DFT results

V2B3(010) (Cmcm)/ZrO2(111) (Fm-3m) / r²SCAN+rVV10 / minimum atom–atom distance between film and substrate 1.97 angstrom / dipole potential step across the interface -0.30 eV